BaMn2(PO4)2 (R-3); r2SCAN+U; enthalpy of formation: -2.71 eV atom⁻¹
F6 Ir1 Pd1 (P-31c); r²SCAN; single-crystal elastic constant C11: 69.2 GPa; single-crystal elastic constant C12: 35.3 GPa; single-crystal elastic constant C13: 44.2 GPa; single-crystal elastic constant C33: 83.7 GPa; single-crystal elastic constant C44: 36.3 GPa; single-crystal elastic constant C15: -3.9 GPa
ZnIn2TiO6 (R3); HSE06; calculated smallest direct gap: 4.198 eV
Chevrel-phase MnMo6Se8 (R-3); r²SCAN; DOS at the Fermi level: 0.39 per eV per atom